{"compound": "SrNi₂P₂", "space_group": "I4/mmm, #139", "method": "PBEsol+DMFT", "electronic specific heat coefficient Cel/T [mJ/(mol K²)]": 8.035}
{"compound": "Nb₅WMn₄(110) surface", "space_group": "P4/mmm, #123", "system": "film thickness 4.3 Å", "method": "PBEsol+DMFT", "electronic specific heat coefficient Cel/T [mJ/(mol K²)]": 39.44}